Compound & Functional & Remark & Result \\
\hline
RuO$_{2}$ (110)/1L-PtTe$_{2}$ junction & r2SCAN+rVV10 & - & unrelaxed work of separation 0.769 J/m²; spacing 1.97 Å; work function of the contact 5.48 eV; change of vacuum level on adding the sheet -0.821 eV \\
Cu (100)/1L-SnS$_{2}$ junction & r2SCAN+rVV10 & the sheet didn't stay whole & unrelaxed work of separation 4.20 J/m²; spacing 1.68 Å; work function of the contact 4.62 eV; change of vacuum level on adding the sheet 1.19 eV \\
Ru (11$\bar{2}$0)/1L-ZrSe$_{3}$ junction & r2SCAN+rVV10 & the sheet didn't stay whole & unrelaxed work of separation 3.174 J/m²; spacing 1.781 Å; work function of the contact 4.432 eV; change of vacuum level on adding the sheet 0.682 eV \\
Bi (0001)/1L-TiS$_{3}$ junction & r2SCAN+rVV10 & - & unrelaxed work of separation 0.334 J/m²; spacing 3.19 Å; work function of the contact 4.31 eV; change of vacuum level on adding the sheet 0.692 eV \\
Ti$_{2}$CCl$_{2}$/1L-MoTe$_{2}$ junction & r2SCAN+rVV10 & - & unrelaxed work of separation 0.272 J/m²; spacing 3.621 Å; work function of the contact 4.477 eV; change of vacuum level on adding the sheet 0.075 eV \\
Td-MoTe$_{2}$/1L-ZrS$_{3}$ junction & r2SCAN+rVV10 & - & unrelaxed work of separation 0.275 J/m²; spacing 3.369 Å; work function of the contact 4.704 eV; change of vacuum level on adding the sheet 0.162 eV \\
PtTe/1L-PdSe$_{2}$ junction & r2SCAN+rVV10 & - & unrelaxed work of separation 0.333 J/m²; spacing 3.142 Å; work function of the contact 4.769 eV; change of vacuum level on adding the sheet 0.133 eV \\
Al (100)/1L-antimonene junction & r2SCAN+rVV10 & - & unrelaxed work of separation 0.550 J/m²; spacing 2.65 Å; work function of the contact 4.45 eV \\
ZrTe$_{2}$/1L-ZrS$_{2}$ junction & r2SCAN+rVV10 & - & unrelaxed work of separation 0.236 J/m²; spacing 3.44 Å; work function of the contact 5.04 eV; change of vacuum level on adding the sheet 0.302 eV \\
Ti$_{2}$CCl$_{2}$/1L-ZrSe$_{2}$ junction & r2SCAN+rVV10 & - & unrelaxed work of separation 0.243 J/m²; spacing 3.372 Å; work function of the contact 4.623 eV; change of vacuum level on adding the sheet 0.569 eV \\
Sb (0001)/1L-HfSe$_{2}$ junction & r2SCAN+rVV10 & - & unrelaxed work of separation 0.248 J/m²; spacing 3.396 Å; work function of the contact 4.337 eV; change of vacuum level on adding the sheet 0.614 eV \\
monolayer SnS on Sb(0001) & r2SCAN+rVV10 & - & unrelaxed work of separation 0.338 J/m²; spacing 3.19 Å; work function of the contact 4.25 eV; change of vacuum level on adding the sheet -0.0890 eV \\
Re (0001)/1L-TiS$_{3}$ junction & r2SCAN+rVV10 & the sheet didn't stay whole & unrelaxed work of separation 3.955 J/m²; spacing 2.119 Å; work function of the contact 5.010 eV; change of vacuum level on adding the sheet -0.140 eV \\
Ru (10$\bar{1}$1)/1L-WSSe (Se side down) junction & r2SCAN+rVV10 & - & unrelaxed work of separation 1.352 J/m²; spacing 2.302 Å; work function of the contact 5.003 eV; change of vacuum level on adding the sheet -0.056 eV \\
monolayer WS2 on Pd(111) & r2SCAN+rVV10 & - & unrelaxed work of separation 1.25 J/m²; spacing 2.30 Å; work function of the contact 5.34 eV; change of vacuum level on adding the sheet -0.471 eV \\
TiSe$_{2}$/1L-WSSe (Se side down) junction & r2SCAN+rVV10 & - & unrelaxed work of separation 0.285 J/m²; spacing 3.473 Å; work function of the contact 5.517 eV; change of vacuum level on adding the sheet 0.403 eV \\
1T-TaS$_{2}$/1L-WSe$_{2}$ junction & r2SCAN+rVV10 & - & unrelaxed work of separation 0.353 J/m²; spacing 3.198 Å; work function of the contact 5.200 eV; change of vacuum level on adding the sheet -0.193 eV \\
AuAl$_{2}$ (111)/1L-MoTe$_{2}$ junction & r2SCAN+rVV10 & - & unrelaxed work of separation 0.628 J/m²; spacing 2.77 Å; work function of the contact 4.46 eV \\
Nb (100)/1L-GaSe junction & r2SCAN+rVV10 & the sheet didn't stay whole & unrelaxed work of separation 5.229 J/m²; spacing 1.606 Å; work function of the contact 3.676 eV; change of vacuum level on adding the sheet 1.299 eV \\
NbS$_{2}$/1L-MoS$_{2}$ junction & r2SCAN+rVV10 & - & unrelaxed work of separation 0.309 J/m²; spacing 3.266 Å; work function of the contact 6.298 eV; change of vacuum level on adding the sheet -0.347 eV \\
RhTe$_{2}$/1L-WSSe (S side down) junction & r2SCAN+rVV10 & - & unrelaxed work of separation 0.304 J/m²; spacing 3.362 Å; work function of the contact 5.195 eV; change of vacuum level on adding the sheet -0.985 eV \\
NbC (100)/1L-antimonene junction & r2SCAN+rVV10 & - & unrelaxed work of separation 0.677 J/m²; spacing 2.972 Å; work function of the contact 3.695 eV; change of vacuum level on adding the sheet 0.194 eV \\
Ni (100)/1L-GaSe junction & r2SCAN+rVV10 & - & unrelaxed work of separation 1.132 J/m²; spacing 2.165 Å; work function of the contact 5.045 eV; change of vacuum level on adding the sheet -0.765 eV \\
Pt (100)/1L-MoTe$_{2}$ junction & r2SCAN+rVV10 & - & unrelaxed work of separation 1.692 J/m²; spacing 2.381 Å; work function of the contact 5.813 eV; change of vacuum level on adding the sheet -1.393 eV \\